Calculated properties

Cd<sub>4</sub>MgSe<sub>5</sub> [I-4, no. 82], Se-on-Cd antisite (Se<sub>Cd</sub>), at the defect's most favorable μ limit by r2SCAN+rVV10 with HSE06 band edges → formation energy in the +2 charge state with the Fermi level at the valence band maximum 0.77 eV, formation energy in the +1 charge state with the Fermi level at the valence band maximum 1.06 eV, formation energy in the 0 charge state with the Fermi level at the valence band maximum 1.67 eV, formation energy in the -1 charge state with the Fermi level at the valence band maximum 3.32 eV, formation energy in the -2 charge state with the Fermi level at the valence band maximum 5.08 eV